tetragonal Tm₂TeO₆ (P4₂/mnm, No. 136) by DFT-r2SCAN -> unit cell volume 235.4 Å³, number of formula units Z 2, volume per atom 13.08 Å³
Cs2InTlH6 (Fm-3m) by MACE-MPA-0 (machine-learned potential) -> unit cell volume (40 atoms) 792.9 Å³